Simulation summary

When Zr2Ni2GaSb (I-42d) is calculated with r²SCAN+rVV10, the cell volume is 428.2 Å³, the number of formula units Z is 4 and the volume per atom is 17.84 Å³. We ran r2SCAN on ilmenite nickel(II) titanate and found that its cell volume (hexagonal axes, Z = 6) is 300.7 Å³. We ran PBEsol on GaPtBaGe2 (I4mm, No. 107) and found that its cell volume (Z = 2) is 211.7 Å³. When PTaC2 (P3m1, No. 156) is calculated with LDA, the cell volume is 154.1 Å³, the number of formula units Z is 3 and the volume per atom is 12.84 Å³.